First-principles data

monoclinic InSb2Se4Cl (C2/m) by r2SCAN+rVV10 -> E above hull 0.0 meV atom⁻¹, E_coh per atom 3.12 eV/atom, crystallographic density D_x 5.43 g cm⁻³, formation energy with SOC -0.566 eV/atom
tetragonal potassium tetraperoxoniobate (I-42m) by DFT (r2SCAN) -> E above hull 95 meV atom⁻¹, E_coh per atom 4.18 eV/atom, crystallographic density D_x 3.12 g cm⁻³
triclinic HgSb2F12 (P-1) by r2SCAN+rVV10 -> E above hull 0.0 meV atom⁻¹, E_coh per atom 3.47 eV/atom, crystallographic density D_x 5.32 g cm⁻³, formation energy with SOC -2.325 eV/atom
rhombohedral Rb4La3AcTe8 (R-3m) by r2SCAN+rVV10 -> E above hull 2 meV atom⁻¹, E_coh per atom 4.24 eV/atom, crystallographic density D_x 5.07 g cm⁻³, formation energy with SOC -1.741 eV/atom
Gd4CrOS6 (Cc) by DFT (r2SCAN) -> E above hull 37 meV atom⁻¹, E_coh per atom 5.64 eV/atom, crystallographic density D_x 6.17 g cm⁻³
NaAlF5 (C2/c) by DFT (r2SCAN) -> E above hull 119 meV atom⁻¹, E_coh per atom 4.28 eV/atom, crystallographic density D_x 2.62 g cm⁻³
monoclinic TlCuPSe3 (P21/c) by DFT (r2SCAN) -> E above hull 0.0 meV atom⁻¹, E_coh per atom 3.14 eV/atom, crystallographic density D_x 5.78 g cm⁻³, formation energy with SOC -0.290 eV/atom
monoclinic Rb2NaInCl6 (P21/c) by r2SCAN+rVV10 -> E above hull 0.0 meV atom⁻¹, E_coh per atom 3.33 eV/atom, crystallographic density D_x 3.15 g cm⁻³
monoclinic Ba2Mo3O10 (C2/m) by r2SCAN+U -> E above hull 90 meV atom⁻¹, crystallographic density D_x 5.88 g cm⁻³
monoclinic Na2AcScTe4 (P2/m) by r2SCAN+rVV10 -> E above hull 49 meV atom⁻¹, E_coh per atom 4.02 eV/atom, crystallographic density D_x 5.27 g cm⁻³, formation energy with SOC -1.474 eV/atom
fluorite hafnia by DFT (r2SCAN) -> E above hull 81 meV atom⁻¹, E_coh per atom 7.74 eV/atom, crystallographic density D_x 10.8 g cm⁻³, formation energy with SOC -3.714 eV/atom; vs measured: density 10.3 g/cm³ (fluorite, high-temperature phase); HfO2 (phase not stated): cohesive energy 7.98 eV per atom (atomization enthalpy at 298 K, from measured heats, thermochemical cycle), formation enthalpy -271.1 kcal/mol (298 K)
tetragonal CsBaNp2O7 (P4/mmm) by DFT (r2SCAN) -> E above hull 90 meV atom⁻¹, E_coh per atom 5.91 eV/atom, crystallographic density D_x 6.98 g cm⁻³, formation energy with SOC -3.106 eV/atom
triclinic C16H8Cl2N6NiO4 (P-1) by r2SCAN+rVV10 -> E above hull 230 meV atom⁻¹, E_coh per atom 5.39 eV/atom, crystallographic density D_x 2.13 g cm⁻³
rhombohedral Rb2NiPu3O12 (R-3m) by DFT (r2SCAN) -> E above hull 67 meV atom⁻¹, E_coh per atom 5.07 eV/atom, crystallographic density D_x 6.42 g cm⁻³, formation energy with SOC -2.382 eV/atom
triclinic Sm3Re2O9 (P-1) by DFT (r2SCAN) (remark: 4f levels left out) -> E above hull 5 meV atom⁻¹, crystallographic density D_x 8.86 g cm⁻³, formation energy with SOC -2.847 eV/atom
Ra2AcOsO6 (Fm-3m) by DFT (r2SCAN) -> E above hull 0.0 meV atom⁻¹, E_coh per atom 5.73 eV/atom, crystallographic density D_x 9.43 g cm⁻³, formation energy with SOC -2.570 eV/atom
BaFeSn2F8 (P-1) by r2SCAN+U -> E above hull 80 meV atom⁻¹, crystallographic density D_x 4.94 g cm⁻³, formation energy with SOC -2.830 eV/atom
C15H18F2O4 (P21) by r2SCAN+rVV10 -> E above hull 209 meV atom⁻¹, E_coh per atom 4.75 eV/atom, crystallographic density D_x 1.50 g cm⁻³
rhombohedral barium hexachloroplatinate (R-3m) by r2SCAN+rVV10 -> E above hull 38 meV atom⁻¹, E_coh per atom 3.59 eV/atom, crystallographic density D_x 4.48 g cm⁻³, formation energy with SOC -1.571 eV/atom; vs measured: BaPtCl6 (phase not stated): formation enthalpy -1180 kJ/mol, or -1.529 eV/atom (single crystal, 298 K)
rhombohedral Ba3GdScS6 (R-3c) by r2SCAN+rVV10 -> E above hull 0.0 meV atom⁻¹, E_coh per atom 5.52 eV/atom, crystallographic density D_x 4.59 g cm⁻³
monoclinic TlCu3S2 (C2/m) by DFT (r2SCAN) -> E above hull 9 meV atom⁻¹, E_coh per atom 3.57 eV/atom, crystallographic density D_x 7.07 g cm⁻³, formation energy with SOC -0.265 eV/atom; vs measured: formation enthalpy -159.2 kJ/mol (298 K, EMF)
orthorhombic ThPoS (Pnma) by r2SCAN+rVV10 -> E above hull 0.0 meV atom⁻¹, E_coh per atom 5.73 eV/atom, crystallographic density D_x 9.54 g cm⁻³, formation energy with SOC -1.709 eV/atom
monoclinic Pb2TcBr8 (C2/m) by r2SCAN+rVV10 -> E above hull 31 meV atom⁻¹, E_coh per atom 3.05 eV/atom, crystallographic density D_x 5.23 g cm⁻³, formation energy with SOC -0.753 eV/atom
monoclinic RbLiCd2Cl6 (C2/c) by r2SCAN+rVV10 -> E above hull 107 meV atom⁻¹, E_coh per atom 2.96 eV/atom, crystallographic density D_x 3.00 g cm⁻³
monoclinic CsSrCrO4 (P21/m) by r2SCAN+U -> E above hull 54 meV atom⁻¹, crystallographic density D_x 4.08 g cm⁻³
monoclinic Cs2Pb2S3 (P21/c) by r2SCAN+rVV10 -> E above hull 10 meV atom⁻¹, E_coh per atom 3.39 eV/atom, crystallographic density D_x 5.24 g cm⁻³, formation energy with SOC -0.917 eV/atom
rhombohedral Cs4BaV6O18 (R3c) by DFT (r2SCAN) -> E above hull 0.0 meV atom⁻¹, E_coh per atom 5.55 eV/atom, crystallographic density D_x 3.73 g cm⁻³
beta-Sm(BH4)3 by DFT (r2SCAN) (remark: 4f levels left out) -> E above hull 0.0 meV atom⁻¹, crystallographic density D_x 1.83 g cm⁻³
monoclinic AgCoF5 (C2/m) by r2SCAN+U -> E above hull 8 meV atom⁻¹, crystallographic density D_x 4.39 g cm⁻³
monoclinic C6H3Cl2OTl (C2) by r2SCAN+rVV10 -> E above hull 351 meV atom⁻¹, E_coh per atom 4.91 eV/atom, crystallographic density D_x 3.20 g cm⁻³, formation energy with SOC -0.196 eV/atom
monoclinic Tl2CoF4 (C2/m) by r2SCAN+U -> E above hull 0.0 meV atom⁻¹, crystallographic density D_x 7.70 g cm⁻³, formation energy with SOC -2.067 eV/atom
rhombohedral TlTmS2 (R-3m) by r2SCAN+rVV10 (remark: 4f levels left out) -> E above hull 0.0 meV atom⁻¹, crystallographic density D_x 7.29 g cm⁻³, formation energy with SOC -1.706 eV/atom